DFT results

Calculations on BaTmCuFeO5 (P4mm) with PBEsol, harmonic yield a vibrational entropy at 298 K (PBEsol) of 218.7 J/(mol K), a PBEsol frequency of the softest cell-doubling mode (negative values denote imaginary modes) of 51 cm⁻¹, a PBEsol wavenumber of the highest mode at q = 0 with no LO-TO correction of 610 cm⁻¹, a PBEsol mean phonon frequency ⟨ω⟩ of 281 cm⁻¹, a phonon zero-point energy (ZPE) with the PBEsol functional of 52.3 meV atom⁻¹ and a ratio of upper to lower edge frequency of the lowest phonon band gap (PBEsol, 1 if no gap) of 1.
With PBEsol, harmonic, we obtain for AgBaTeF (P4/nmm) a vibrational entropy at 298 K (PBEsol) of 174.8 J/(mol K), a PBEsol frequency of the softest cell-doubling mode (negative values denote imaginary modes) of 19 cm⁻¹, a PBEsol wavenumber of the highest mode at q = 0 with no LO-TO correction of 238 cm⁻¹, a PBEsol mean phonon frequency ⟨ω⟩ of 117 cm⁻¹, a phonon zero-point energy (ZPE) with the PBEsol functional of 21.8 meV atom⁻¹ and an upper edge divided by lower edge of the lowest-frequency gap in the PBEsol phonon spectrum (1 if none) of 1.29.
With PBEsol, harmonic, we obtain for La2ZnCoO6 (R-3) a vibrational entropy at 298 K (PBEsol) of 229 J/(mol K), a PBEsol frequency of the softest cell-doubling mode (negative values denote imaginary modes) of 61 cm⁻¹, a PBEsol wavenumber of the highest mode at q = 0 with no LO-TO correction of 666 cm⁻¹, a PBEsol mean phonon frequency ⟨ω⟩ of 301 cm⁻¹, a phonon zero-point energy (ZPE) with the PBEsol functional of 55.9 meV atom⁻¹ and a ratio of upper to lower edge frequency of the lowest phonon band gap (PBEsol, 1 if no gap) of 1.04.
With PBEsol, harmonic, we obtain for AuNa2P (Cmcm) a vibrational entropy at 298 K (PBEsol) of 152.4 J/(mol K), a PBEsol frequency of the softest cell-doubling mode (negative values denote imaginary modes) of 33 cm⁻¹, a PBEsol wavenumber of the highest mode at q = 0 with no LO-TO correction of 346 cm⁻¹, a PBEsol mean phonon frequency ⟨ω⟩ of 149 cm⁻¹, a phonon zero-point energy (ZPE) with the PBEsol functional of 27.8 meV atom⁻¹ and a ratio of upper to lower edge frequency of the lowest phonon band gap (PBEsol, 1 if no gap) of 1.03.
Calculations on elpasolite Cl6Cs2LiLu with PBEsol, harmonic yield a vibrational entropy at 298 K (PBEsol) of 427 J/(mol K), a PBEsol frequency of the softest cell-doubling mode (negative values denote imaginary modes) of 34 cm⁻¹, a PBEsol wavenumber of the highest mode at q = 0 with no LO-TO correction of 284 cm⁻¹, a PBEsol mean phonon frequency ⟨ω⟩ of 125 cm⁻¹, a phonon zero-point energy (ZPE) with the PBEsol functional of 23.3 meV atom⁻¹ and a ratio of upper to lower edge frequency of the lowest phonon band gap (PBEsol, 1 if no gap) of 1.07.
Calculations on F5HMg2Rb2 (P4/mmm) with PBEsol, harmonic yield a vibrational entropy at 298 K (PBEsol) of 244 J/(mol K), a PBEsol frequency of the softest cell-doubling mode (negative values denote imaginary modes) of 74 cm⁻¹, a PBEsol wavenumber of the highest mode at q = 0 with no LO-TO correction of 1088 cm⁻¹, a PBEsol mean phonon frequency ⟨ω⟩ of 298 cm⁻¹, a phonon zero-point energy (ZPE) with the PBEsol functional of 55.5 meV atom⁻¹ and a ratio of upper to lower edge frequency of the lowest phonon band gap (PBEsol, 1 if no gap) of 1.09.
Calculations on BeH2Rh2 (P4/mmm) with PBEsol, harmonic yield a vibrational entropy at 298 K (PBEsol) of 84.0 J/(mol K), a PBEsol frequency of the softest cell-doubling mode (negative values denote imaginary modes) of 31 cm⁻¹, a PBEsol wavenumber of the highest mode at q = 0 with no LO-TO correction of 1151 cm⁻¹, a PBEsol mean phonon frequency ⟨ω⟩ of 526 cm⁻¹, a phonon zero-point energy (ZPE) with the PBEsol functional of 97.8 meV atom⁻¹ and a ratio of upper to lower edge frequency of the lowest phonon band gap (PBEsol, 1 if no gap) of 1.61.
With PBEsol, harmonic, we obtain for Br2Cl4Rb2Se (I4/mmm) a vibrational entropy at 298 K (PBEsol) of 423.9 J/(mol K), a PBEsol frequency of the softest cell-doubling mode (negative values denote imaginary modes) of 26 cm⁻¹, a PBEsol wavenumber of the highest mode at q = 0 with no LO-TO correction of 268 cm⁻¹, a PBEsol mean phonon frequency ⟨ω⟩ of 112 cm⁻¹, a phonon zero-point energy (ZPE) with the PBEsol functional of 20.9 meV atom⁻¹ and a ratio of upper to lower edge frequency of the lowest phonon band gap (PBEsol, 1 if no gap) of 1.22.
Calculations on DyIrSi3 (I4mm) with PBEsol, harmonic yield a vibrational entropy at 298 K (PBEsol) of 147.0 J/(mol K), a PBEsol frequency of the softest cell-doubling mode (negative values denote imaginary modes) of 75 cm⁻¹, a PBEsol wavenumber of the highest mode at q = 0 with no LO-TO correction of 430 cm⁻¹, a PBEsol mean phonon frequency ⟨ω⟩ of 223 cm⁻¹, a phonon zero-point energy (ZPE) with the PBEsol functional of 41.6 meV atom⁻¹ and a ratio of upper to lower edge frequency of the lowest phonon band gap (PBEsol, 1 if no gap) of 1.11.
With PBEsol, harmonic, we obtain for FeGd2MgO6 (R-3) a vibrational entropy at 298 K (PBEsol) of 212 J/(mol K), a PBEsol frequency of the softest cell-doubling mode (negative values denote imaginary modes) of 51 cm⁻¹, a PBEsol wavenumber of the highest mode at q = 0 with no LO-TO correction of 713 cm⁻¹, a PBEsol mean phonon frequency ⟨ω⟩ of 341 cm⁻¹, a phonon zero-point energy (ZPE) with the PBEsol functional of 63.4 meV atom⁻¹ and a ratio of upper to lower edge frequency of the lowest phonon band gap (PBEsol, 1 if no gap) of 1.13.
With PBEsol, harmonic, we obtain for La2FeAlO6 (R-3) a vibrational entropy at 298 K (PBEsol) of 209 J/(mol K), a PBEsol frequency of the softest cell-doubling mode (negative values denote imaginary modes) of 49 cm⁻¹, a PBEsol wavenumber of the highest mode at q = 0 with no LO-TO correction of 698 cm⁻¹, a PBEsol mean phonon frequency ⟨ω⟩ of 325 cm⁻¹, a phonon zero-point energy (ZPE) with the PBEsol functional of 60.5 meV atom⁻¹ and a ratio of upper to lower edge frequency of the lowest phonon band gap (PBEsol, 1 if no gap) of 1.
With PBEsol, harmonic, we obtain for AgS2Tb (P-421m) a vibrational entropy at 298 K (PBEsol) of 147.2 J/(mol K), a PBEsol frequency of the softest cell-doubling mode (negative values denote imaginary modes) of 37 cm⁻¹, a PBEsol wavenumber of the highest mode at q = 0 with no LO-TO correction of 329 cm⁻¹, a PBEsol mean phonon frequency ⟨ω⟩ of 161 cm⁻¹, a phonon zero-point energy (ZPE) with the PBEsol functional of 29.9 meV atom⁻¹ and a ratio of upper to lower edge frequency of the lowest phonon band gap (PBEsol, 1 if no gap) of 1.13.
With PBEsol, harmonic, we obtain for TbCo2B2 (I4/mmm) a vibrational entropy at 298 K (PBEsol) of 101.5 J/(mol K), a PBEsol frequency of the softest cell-doubling mode (negative values denote imaginary modes) of 95 cm⁻¹, a PBEsol wavenumber of the highest mode at q = 0 with no LO-TO correction of 611 cm⁻¹, a PBEsol mean phonon frequency ⟨ω⟩ of 343 cm⁻¹, a phonon zero-point energy (ZPE) with the PBEsol functional of 63.8 meV atom⁻¹ and a ratio of upper to lower edge frequency of the lowest phonon band gap (PBEsol, 1 if no gap) of 1.27.
Calculations on Br6Cs2LiLu (Fm-3m) with PBEsol, harmonic yield a vibrational entropy at 298 K (PBEsol) of 512 J/(mol K), a PBEsol frequency of the softest cell-doubling mode (negative values denote imaginary modes) of 23 cm⁻¹, a PBEsol wavenumber of the highest mode at q = 0 with no LO-TO correction of 205 cm⁻¹, a PBEsol mean phonon frequency ⟨ω⟩ of 90 cm⁻¹, a phonon zero-point energy (ZPE) with the PBEsol functional of 16.8 meV atom⁻¹ and a ratio of upper to lower edge frequency of the lowest phonon band gap (PBEsol, 1 if no gap) of 1.12.
With PBEsol, harmonic, we obtain for BaSmCuFeO5 (P4mm) a vibrational entropy at 298 K (PBEsol) of 216.9 J/(mol K), a PBEsol frequency of the softest cell-doubling mode (negative values denote imaginary modes) of 54 cm⁻¹, a PBEsol wavenumber of the highest mode at q = 0 with no LO-TO correction of 591 cm⁻¹, a PBEsol mean phonon frequency ⟨ω⟩ of 277 cm⁻¹, a phonon zero-point energy (ZPE) with the PBEsol functional of 51.5 meV atom⁻¹ and a ratio of upper to lower edge frequency of the lowest phonon band gap (PBEsol, 1 if no gap) of 1.
With PBEsol, harmonic, we obtain for CoF6Ge (R-3) a vibrational entropy at 298 K (PBEsol) of 179.2 J/(mol K), a PBEsol frequency of the softest cell-doubling mode (negative values denote imaginary modes) of 69 cm⁻¹, a PBEsol wavenumber of the highest mode at q = 0 with no LO-TO correction of 604 cm⁻¹, a PBEsol mean phonon frequency ⟨ω⟩ of 301 cm⁻¹, a phonon zero-point energy (ZPE) with the PBEsol functional of 56.0 meV atom⁻¹ and a ratio of upper to lower edge frequency of the lowest phonon band gap (PBEsol, 1 if no gap) of 1.08.